{"compound": "FeNiAl2", "space_group": "P4/mmm", "method": "DFT (PBEsol)", "volume of the conventional unit cell (Z = 1) [Å³]": 46.18}
{"compound": "Mo2NbZrGe2", "space_group": "Pmn21, no. 31", "method": "DFT (PBEsol)", "unit cell volume [Å³]": 197.3, "number of atoms in the cell": 12}
{"compound": "Cu2GeSeTe2", "space_group": "Cmc21", "method": "r2SCAN meta-GGA", "cell volume [Å³]": 600.8, "number of atoms in the cell": 24, "volume per atom [Å³]": 25.03}
{"compound": "TaZrHfO6", "space_group": "I4mm, no. 107", "method": "r2SCAN meta-GGA", "cell volume (Z = 2) [Å³]": 191.4}
{"compound": "Sn2NiAg5", "space_group": "Pmm2, no. 25", "method": "DFT-LDA", "unit cell volume [Å³]": 133.0, "number of atoms in the cell": 8}
{"compound": "Al15MgCu4Li13Se7S25", "space_group": "P1, no. 1", "method": "r2SCAN meta-GGA", "volume of the conventional unit cell [Å³]": 1297, "number of formula units Z": 1}
{"compound": "AlNaSiSe4", "space_group": "I-4, no. 82", "method": "HSE06 hybrid DFT", "unit cell volume [Å³]": 385.4, "number of formula units Z": 2, "volume per atom [Å³]": 27.53}
{"compound": "PbTe2", "space_group": "R-3m", "method": "optB86b-vdW", "cell volume V (hexagonal axes, 9 atoms) [Å³]": 296.4, "volume per atom [Å³]": 32.93}
{"compound": "GaAlBe2Si2N6", "space_group": "P1, no. 1", "method": "MACE-MPA-0 (machine-learned potential)", "cell volume V [Å³]": 111.9, "number of formula units Z": 1}
{"compound": "TaNbSe5", "space_group": "Pm", "method": "DFT (PBE)", "cell volume V [Å³]": 201.5, "number of formula units Z": 1}
{"compound": "In3As2P", "space_group": "P3m1, no. 156", "method": "DFT-LDA", "unit-cell volume [Å³]": 158.8, "number of atoms in the cell": 6, "volume per atom [Å³]": 26.47}
{"compound": "MoPtPb2H12", "space_group": "C2/m, no. 12", "method": "DFT (PBE)", "volume of the unit cell [Å³]": 379.5, "number of formula units Z": 2}
{"compound": "Nb4MoGaAl2", "space_group": "I4/mcm", "method": "r2SCAN meta-GGA", "unit cell volume (32 atoms) [Å³]": 534.1}
{"compound": "InMn3Cr2", "space_group": "P4/mmm, no. 123", "method": "optB86b-vdW", "unit-cell volume [Å³]": 73.94, "number of formula units Z": 1, "volume per atom [Å³]": 12.32}
{"compound": "Al2LiCsTe2S2", "space_group": "C2/m, no. 12", "method": "r2SCAN+rVV10", "volume of the conventional unit cell [Å³]": 944.3, "number of formula units Z": 4}
{"compound": "TiMoNiAl5", "space_group": "Pmm2", "method": "DFT (PBEsol)", "unit cell volume (Z = 1) [Å³]": 115.7}
{"compound": "Ga4CdP4Se", "space_group": "R3m, no. 160", "method": "BEEF-vdW", "unit cell volume (hexagonal axes, 30 atoms) [Å³]": 676.1}
{"compound": "V2DyRb3O8", "space_group": "P-3m1, no. 164", "method": "r2SCAN meta-GGA", "volume of the unit cell (14 atoms) [Å³]": 244.2}
{"compound": "GeSb4Te6S", "space_group": "P-3m1, no. 164", "method": "r2SCAN+rVV10", "unit cell volume (12 atoms) [Å³]": 365.6}
{"compound": "GaIr2CeSi", "space_group": "P4/nmm, no. 129", "method": "DFT (PBE)", "conventional cell volume (10 atoms) [Å³]": 178.0, "volume per atom [Å³]": 17.80}
{"compound": "Ga7Pd3", "space_group": "Im-3m, no. 229", "method": "r2SCAN meta-GGA", "cell volume [Å³]": 676.8, "number of atoms in the cell": 40, "volume per atom [Å³]": 16.92}
{"compound": "CoFe2B2", "space_group": "Immm, no. 71", "method": "DFT (PBEsol)", "unit cell volume (10 atoms) [Å³]": 83.50}
{"compound": "HfSc5FeSb2", "space_group": "Amm2", "method": "SCAN", "unit cell volume [Å³]": 382.8, "number of atoms in the cell": 18}
{"compound": "NiPd3Mn2", "space_group": "C2/m, no. 12", "method": "r2SCAN meta-GGA", "cell volume V (12 atoms) [Å³]": 170.9, "volume per atom [Å³]": 14.25}
{"compound": "ScHfTi2Sb2", "space_group": "I4mm", "method": "DFT (PBEsol)", "cell volume (Z = 2) [Å³]": 238.6}
{"compound": "IrNi5", "space_group": "Amm2", "method": "r2SCAN meta-GGA", "unit cell volume (12 atoms) [Å³]": 136.5}
{"compound": "PbZn2Ba2", "space_group": "C2/c, no. 15", "method": "DFT (PBEsol)", "unit-cell volume (Z = 4) [Å³]": 602.6}
{"compound": "MnRuAl", "space_group": "P4/nmm", "method": "DFT-LDA", "cell volume (6 atoms) [Å³]": 72.10}
{"compound": "C13H9BrF5N", "space_group": "Pc", "method": "r2SCAN+rVV10", "volume of the conventional unit cell [Å³]": 654.2, "number of formula units Z": 2}
{"compound": "AlInO3", "space_group": "R3c, no. 161", "method": "SevenNet-l3i5 (machine-learned potential)", "volume of the conventional unit cell (hexagonal axes, 30 atoms) [Å³]": 316.8, "volume per atom [Å³]": 10.56}
{"compound": "Al2BaS4", "space_group": "Ama2, no. 40", "method": "DFT (PBEsol)", "volume of the unit cell (Z = 4) [Å³]": 717.9}
{"compound": "BiMgNa", "space_group": "R-3m, no. 166", "method": "r2SCAN meta-GGA", "volume of the unit cell (hexagonal axes) [Å³]": 537.6, "number of formula units Z": 6}